DFT results

crystal; space group; theory; volume of the conventional unit cell [Å³]; number of atoms in the cell
monoclinic PtPdSr6Ba4; C2/m, No. 12; PET-OMAD-S (machine-learned potential); 1134; 24